1. InTaSe₄ [P2/c, No. 13]: r²SCAN shortest distance from In to its first shell of neighbours 2.671 Å, longest distance from In to its first shell of neighbours 2.844 Å